First-principles data

Compound & Symmetry & Theory & Average volume per atom [A^3/atom] \\
\hline
ScTiN & No. 26 & r2SCAN meta-GGA & 14.1 \\
TiMoPd₆ & No. 25 & r2SCAN meta-GGA & 14.8 \\
LiNd₅S₈ & No. 82 & r2SCAN meta-GGA & 22.4 \\
NbPt₂Cu & No. 59 & r2SCAN meta-GGA & 14.9 \\